First-principles data

r²SCAN+rVV10 predicts that CuIn₂AsTe₂ in Cm has a magnetic moment per atom of 0.0 Bohr magnetons per atom.
r2SCAN gives CoPd₂Se₂(010) surface in Ibam (Se-terminated, with Pd beneath) an outward relaxation of surface Se atoms relative to the slab center of 0.05 Å.
r2SCAN predicts that YIn2Te4 in R-3m has a ΔH_f of -0.8 eV atom⁻¹.
r²SCAN+U gives CsBa₂UO₅ in Immm a magnitude of m_s(U) with SOC of 0.85 μB.
r2SCAN predicts that Sc₃Zr₃CuTe₂ in P-62m has a ΔH_f of -0.6 eV atom⁻¹.
r2SCAN predicts that MgAg2Cd in Fm-3m has an elastic stiffness constant C11 of 90.5 GPa, an elastic stiffness constant C12 of 76.4 GPa and an elastic stiffness constant C44 of 54.8 GPa.
r2SCAN predicts that ScZrAg in C2/m has a scandium 3d occupation number per atom of 1.8, a centroid of the occupied Sc 3d PDOS (E_F = 0) of -1.31 eV, a zirconium 4d occupation number per atom of 3.2, a centroid of the occupied Zr 4d PDOS (E_F = 0) of -1.25 eV, a silver 4d occupation number per atom of 9.8 and a centroid of the occupied Ag 4d PDOS (E_F = 0) of -5.17 eV.
r²SCAN+rVV10 predicts that C₁₀H₁₄Br₂ClN in P-1 has a formation energy relative to the convex hull of 129 meV/atom, a cohesive energy E_c of 4.40 eV atom⁻¹ and a density of 1.94 g/cm³.
r2SCAN gives ScCo₄Zn₈ in I4/mmm a L* (CIELAB colour) of 77, a CIELAB a* of 4, a b* of 0.00 and a C* (CIELAB color) of 4.
r²SCAN+rVV10 gives an orthorhombic Y₃Ge₄(001)/rhombohedral InSe(0001) stack a minimum interfacial distance of 2.88 Å and an interface dipole Δ of -1.99 eV.
r²SCAN+U predicts that SrAg₃Mn₄O₁₂ in Im-3 has a D(E_F) of 0.19 per eV per atom.
r2SCAN gives GeP3 in R-3m an energy below which phonons contribute half of the electrical resistivity at 77 K of 13 meV.